Calculated properties

Crystal	Symmetry	Case	Method	Remark	Result
ZnZr2Sc2	#139	-	r2SCAN meta-GGA	-	principal EFG component V_zz at the Sc site -0.83 ×10²¹ V/m²; Sc quadrupolar asymmetry parameter η_Q 0.00; Sc NQCC (absolute value) 4.43 MHz; max. NQR freq. (Sc) 0.949 MHz; principal EFG component V_zz at the Zr site -0.26 ×10²¹ V/m²; Zr quadrupolar asymmetry parameter η_Q 0.00
Zn5BeSe6	#156	-	r2SCAN meta-GGA	-	hole effective mass (harmonic mean over directions) 0.372 m_e
Zr3TiO	Pm-3m	-	BLYP	doubtful: it includes the strain energy of another functional's geometry	E_form -1.11 eV atom⁻¹
Ga3Pt4PdLa2	#115	-	r2SCAN meta-GGA	-	electronic density of states at the Fermi level N(E_F) 0.39 per eV per atom
NaTaO3–Bi0.5La0.5AlO3 heterointerface, strained to NaTaO3 (001)	-	-	a dielectric-dependent hybrid with spin–orbit coupling	this method failed a lab check: barrier for electrons	conduction band discontinuity ΔE_c (positive if higher in the second layer) 0.476 eV
Rh2EuGe2	#139	(100) surface, 4.1 Å slab	r2SCAN meta-GGA	-	surface energy σ 1.49 J m-2
Rh5CuSe8	#216	-	r2SCAN meta-GGA	-	electronic density of states at the Fermi level N(E_F) 0.46 per eV per atom
CuCo2La4	#63	-	r2SCAN meta-GGA	-	La–Co nearest-neighbor distance 2.64 Å; La–Cu nearest-neighbor distance 3.09 Å
BaTeSe3	P21/c	-	r2SCAN+rVV10	-	bare plasma frequency ω_pl 2.38 eV; √⟨v_F²⟩ 6.39 ×10⁵ m/s; interconnect figure of merit ρλ 58.0 ×10⁻¹⁶ Ω m²; minimum unscreened plasma frequency 0.32 eV; ω_p,max 3.96 eV; product of bulk resistivity and mean free path (ρ_0λ) along the optimal axis 21.3 ×10⁻¹⁶ Ω m²
Ga3P2As	P3m1	-1.5% biaxial strain in the (0001) plane	WC	-	atomic volume 20.9 Å3/atom
CuKCs4O2S	#123	-	r2SCAN+rVV10	-	m_h* (ab plane) 1.8 m_e; c-axis hole effective mass 30 m_e
Ga4P3Sb	#156	-	DFT (PBEsol)	-	lowest zone-centre optic mode frequency (negative when imaginary) 41.35 cm⁻¹
ThCrSrN4	#11	-	HSE06 hybrid DFT	-	calculated direct gap E_g^dir 2.94 eV; calculated E_g^SOC 2.69 eV; calculated lowest direct bandgap including spin-orbit interaction 2.92 eV
CoP3	#204	Se-for-P substitution, defect formation energy minimized over growth conditions	r2SCAN with HSE06 band edges	further charges may be stable	defect formation energy at the valence band maximum (q = +1) 1.07 eV; defect formation energy at the valence band maximum (q = -1) 1.30 eV
SmLiGe	#189	n-type carriers	r2SCAN with spin–orbit coupling	The undoped crystal's own electrons and holes change the coefficient by 10 μV/K or more up to 10¹⁹ per cm³ at 300 K, up to 10²⁰ at 600 K and up to 10²⁰ at 900 K, and the second set's often at heavier doping and lower temperature too. Those values hang on the overlap, and on giving electrons and holes the same relaxation time. r2SCAN can close a real gap. In the DFT code and without spin-orbit coupling, HSE06 gives these bands no gap	Seebeck coefficient at 300 K and a carrier concentration of 1e+18 cm⁻³ -60 μV K⁻¹; Seebeck coefficient at 300 K and a carrier concentration of 1e+19 cm⁻³ -72 μV K⁻¹; Seebeck coefficient at 300 K and a carrier concentration of 1e+20 cm⁻³ -52 μV K⁻¹; Seebeck coefficient at 300 K and a carrier concentration of 1e+21 cm⁻³ -10 μV K⁻¹
TlAg2CsCl4	#10	-	r2SCAN+D4	doubtful	hole effective mass (harmonic mean over directions) 1.421 m_e